Simulation summary

| Compound | Space group | Functional | Result |
|---|---|---|---|
| MgRh<sub>2</sub>P | Pnma | r2SCAN | ω<sub>p</sub> 3.65 eV; RMS Fermi velocity 4.54 ×10⁵ m/s; ρλ 17.5 ×10⁻¹⁶ Ω m²; minimum plasma frequency 2.58 eV; ħω_p (max) 4.24 eV; resistivity scaling figure of merit ρλ for the best axis 12.8 ×10⁻¹⁶ Ω m² |
| YSc<sub>4</sub>Ag<sub>5</sub> | P4/mmm | r2SCAN | ω<sub>p</sub> 4.61 eV; RMS Fermi velocity 4.98 ×10⁵ m/s; ρλ 12.2 ×10⁻¹⁶ Ω m²; minimum plasma frequency 3.63 eV; ħω_p (max) 5.02 eV; resistivity scaling figure of merit ρλ for the best axis 10.3 ×10⁻¹⁶ Ω m² |
| CrRh<sub>4</sub>Ir | Cmmm | r2SCAN | ω<sub>p</sub> 6.65 eV; RMS Fermi velocity 5.24 ×10⁵ m/s; ρλ 6.26 ×10⁻¹⁶ Ω m²; minimum plasma frequency 5.83 eV; ħω_p (max) 7.09 eV; resistivity scaling figure of merit ρλ for the best axis 5.62 ×10⁻¹⁶ Ω m² |
| LaSc<sub>2</sub>Pd<sub>9</sub> | P4/mmm | r2SCAN | ω<sub>p</sub> 3.87 eV; RMS Fermi velocity 4.90 ×10⁵ m/s; ρλ 18.4 ×10⁻¹⁶ Ω m²; minimum plasma frequency 3.29 eV; ħω_p (max) 4.13 eV; resistivity scaling figure of merit ρλ for the best axis 16.8 ×10⁻¹⁶ Ω m² |
| Ag₆Cl₁₂Ir | R-3 | r2SCAN+rVV10 | ω<sub>p</sub> 1.19 eV; RMS Fermi velocity 1.58 ×10⁵ m/s; ρλ 59.7 ×10⁻¹⁶ Ω m²; minimum plasma frequency 0.53 eV; ħω_p (max) 1.40 eV; resistivity scaling figure of merit ρλ for the best axis 43.9 ×10⁻¹⁶ Ω m² |
| Cu<sub>15</sub>Al<sub>4</sub>Si | P4/mmm | r2SCAN | ω<sub>p</sub> 7.60 eV; RMS Fermi velocity 9.79 ×10⁵ m/s; ρλ 8.63 ×10⁻¹⁶ Ω m²; minimum plasma frequency 7.10 eV; ħω_p (max) 7.84 eV; resistivity scaling figure of merit ρλ for the best axis 8.08 ×10⁻¹⁶ Ω m² |
| Ca5Pd2Ag2 | Cmce | r2SCAN | ω<sub>p</sub> 3.11 eV; RMS Fermi velocity 4.12 ×10⁵ m/s; ρλ 22.7 ×10⁻¹⁶ Ω m²; minimum plasma frequency 2.94 eV; ħω_p (max) 3.31 eV; resistivity scaling figure of merit ρλ for the best axis 19.4 ×10⁻¹⁶ Ω m² |
| V<sub>3</sub>WFe<sub>2</sub> | Cmmm | r2SCAN | ω<sub>p</sub> 4.14 eV; RMS Fermi velocity 3.45 ×10⁵ m/s; ρλ 11.4 ×10⁻¹⁶ Ω m²; minimum plasma frequency 4.05 eV; ħω_p (max) 4.27 eV; resistivity scaling figure of merit ρλ for the best axis 10.5 ×10⁻¹⁶ Ω m² |
| La<sub>5</sub>Se<sub>5</sub>S | C2/m | r2SCAN+rVV10 | ω<sub>p</sub> 3.38 eV; RMS Fermi velocity 5.86 ×10⁵ m/s; ρλ 26.1 ×10⁻¹⁶ Ω m²; minimum plasma frequency 2.72 eV; ħω_p (max) 3.98 eV; resistivity scaling figure of merit ρλ for the best axis 20.1 ×10⁻¹⁶ Ω m² |
| Hf<sub>2</sub>CuN | Cmcm | r2SCAN | ω<sub>p</sub> 3.52 eV; RMS Fermi velocity 4.43 ×10⁵ m/s; ρλ 18.7 ×10⁻¹⁶ Ω m²; minimum plasma frequency 2.57 eV; ħω_p (max) 4.27 eV; resistivity scaling figure of merit ρλ for the best axis 13.8 ×10⁻¹⁶ Ω m² |
| LaScIr<sub>4</sub> | F-43m | r2SCAN | ω<sub>p</sub> 2.18 eV; RMS Fermi velocity 2.60 ×10⁵ m/s; ρλ 31.5 ×10⁻¹⁶ Ω m² |
| CsI₈Rb₂Th | P2/m | r2SCAN+rVV10 | ω<sub>p</sub> 1.95 eV; RMS Fermi velocity 12.1 ×10⁵ m/s; ρλ 156 ×10⁻¹⁶ Ω m²; minimum plasma frequency 0.01 eV; ħω_p (max) 3.38 eV; resistivity scaling figure of merit ρλ for the best axis 52.1 ×10⁻¹⁶ Ω m² |
| La3YSe4 | Cmmm | r2SCAN+rVV10 | ω<sub>p</sub> 5.10 eV; RMS Fermi velocity 6.62 ×10⁵ m/s; ρλ 13.5 ×10⁻¹⁶ Ω m²; minimum plasma frequency 5.05 eV; ħω_p (max) 5.13 eV; resistivity scaling figure of merit ρλ for the best axis 13.3 ×10⁻¹⁶ Ω m² |
| Ag<sub>2</sub>RhBr<sub>6</sub> | P-31m | r2SCAN+rVV10 | ω<sub>p</sub> 1.44 eV; RMS Fermi velocity 1.59 ×10⁵ m/s; ρλ 40.8 ×10⁻¹⁶ Ω m²; minimum plasma frequency 1.40 eV; ħω_p (max) 1.50 eV; resistivity scaling figure of merit ρλ for the best axis 36.4 ×10⁻¹⁶ Ω m² |
| Y<sub>2</sub>Ni<sub>3</sub>PtSi<sub>4</sub> | P-4m2 | r2SCAN | ω<sub>p</sub> 4.73 eV; RMS Fermi velocity 5.78 ×10⁵ m/s; ρλ 13.5 ×10⁻¹⁶ Ω m²; minimum plasma frequency 4.02 eV; ħω_p (max) 5.05 eV; resistivity scaling figure of merit ρλ for the best axis 11.7 ×10⁻¹⁶ Ω m² |
| Y<sub>2</sub>Ru<sub>5</sub>B<sub>4</sub> | Fmmm | r2SCAN | ω<sub>p</sub> 3.17 eV; RMS Fermi velocity 2.95 ×10⁵ m/s; ρλ 15.7 ×10⁻¹⁶ Ω m²; minimum plasma frequency 2.71 eV; ħω_p (max) 3.91 eV; resistivity scaling figure of merit ρλ for the best axis 11.9 ×10⁻¹⁶ Ω m² |
| MgMn2Pt3 | P4/mmm | r2SCAN | ω<sub>p</sub> 3.55 eV; RMS Fermi velocity 5.72 ×10⁵ m/s; ρλ 24.1 ×10⁻¹⁶ Ω m²; minimum plasma frequency 3.26 eV; ħω_p (max) 4.06 eV; resistivity scaling figure of merit ρλ for the best axis 17.9 ×10⁻¹⁶ Ω m² |
| NbV<sub>3</sub>Ru<sub>4</sub> | P4/mmm | r2SCAN | ω<sub>p</sub> 3.96 eV; RMS Fermi velocity 3.18 ×10⁵ m/s; ρλ 11.8 ×10⁻¹⁶ Ω m²; minimum plasma frequency 1.55 eV; ħω_p (max) 4.72 eV; resistivity scaling figure of merit ρλ for the best axis 8.51 ×10⁻¹⁶ Ω m² |
| Cu<sub>3</sub>InSe<sub>4</sub> | I-42m | r2SCAN | ω<sub>p</sub> 3.55 eV; RMS Fermi velocity 3.78 ×10⁵ m/s; ρλ 16.5 ×10⁻¹⁶ Ω m²; minimum plasma frequency 3.40 eV; ħω_p (max) 3.83 eV; resistivity scaling figure of merit ρλ for the best axis 14.3 ×10⁻¹⁶ Ω m² |
| Y<sub>2</sub>MgSi<sub>2</sub> | P4/mbm | r2SCAN | ω<sub>p</sub> 2.64 eV; RMS Fermi velocity 4.51 ×10⁵ m/s; ρλ 33.3 ×10⁻¹⁶ Ω m²; minimum plasma frequency 2.29 eV; ħω_p (max) 3.23 eV; resistivity scaling figure of merit ρλ for the best axis 21.4 ×10⁻¹⁶ Ω m² |
| YCdCr<sub>2</sub>O<sub>8</sub> | I-4m2 | r2SCAN+U | ω<sub>p</sub> 0.36 eV; RMS Fermi velocity 1.05 ×10⁵ m/s; ρλ 442 ×10⁻¹⁶ Ω m²; minimum plasma frequency 0.33 eV; ħω_p (max) 0.41 eV; resistivity scaling figure of merit ρλ for the best axis 335 ×10⁻¹⁶ Ω m² |
| Nb<sub>6</sub>W<sub>5</sub>Fe | Immm | r2SCAN | ω<sub>p</sub> 4.89 eV; RMS Fermi velocity 5.30 ×10⁵ m/s; ρλ 11.9 ×10⁻¹⁶ Ω m²; minimum plasma frequency 4.46 eV; ħω_p (max) 5.51 eV; resistivity scaling figure of merit ρλ for the best axis 9.78 ×10⁻¹⁶ Ω m² |
| Ba<sub>6</sub>RhPtAu<sub>2</sub> | R3 | r2SCAN | ω<sub>p</sub> 1.94 eV; RMS Fermi velocity 2.82 ×10⁵ m/s; ρλ 40.7 ×10⁻¹⁶ Ω m²; minimum plasma frequency 1.88 eV; ħω_p (max) 2.07 eV; resistivity scaling figure of merit ρλ for the best axis 38.8 ×10⁻¹⁶ Ω m² |
| Ni3IrSi2 | Pmc21 | r2SCAN | ω<sub>p</sub> 2.86 eV; RMS Fermi velocity 3.68 ×10⁵ m/s; ρλ 23.8 ×10⁻¹⁶ Ω m²; minimum plasma frequency 1.93 eV; ħω_p (max) 3.55 eV; resistivity scaling figure of merit ρλ for the best axis 16.0 ×10⁻¹⁶ Ω m² |